Crystal; Symmetry; Functional; Film k at 365 nm; Film refractive index at 365 nm
Bi₈Cd₄Mg₄Li₇Na; Cm; r2SCAN+rVV10 with the gap of HSE06, with independent particles; 2.64; 3.83
Ir₃YB; Pm3̄m; r2SCAN+rVV10, with independent particles; 2.65; 2.83
Hf3Sn; I4/mmm; r2SCAN, with independent particles; 2.63; 2.45